Task: estimate the r2SCAN meta-GGA result for the 99Ru Mössbauer spectrum of PuRuAsH2 (Cmcm).
Answer: isomer shift against Ru metal (Ru) -0.53 mm/s, quadrupole coupling (Ru) 0.76 mm/s, field gradient Vzz (Ru) 9.75 ×10²¹ V/m² and field gradient's asymmetry (Ru) 0.97

Task: estimate the r2SCAN+rVV10 result for Ru-99 Moessbauer spectrometry of trigonal ruthenium vanadium chloride RuVCl6 (P31m).
Answer: isomer shift against Ru metal (Ru) -0.58 mm/s, quadrupole coupling (Ru) 0.90 mm/s, field gradient Vzz (Ru) 11.6 ×10²¹ V/m² and field gradient's asymmetry (Ru) 0.43

Task: estimate the r2SCAN meta-GGA result for Ru-99 Moessbauer spectrometry of cubic intermetallic Y2RuCu (Fm-3m).
Answer: isomer shift against Ru metal (Ru) 0.12 mm/s and quadrupole coupling (Ru) 0.00 mm/s

Task: estimate the r2SCAN meta-GGA result for the 99Ru Mössbauer spectrum of RuTa3S6 (P6322).
Answer: isomer shift against Ru metal (Ru) -0.68 mm/s, quadrupole coupling (Ru) 0.27 mm/s, field gradient Vzz (Ru) 3.47 ×10²¹ V/m² and field gradient's asymmetry (Ru) 0.00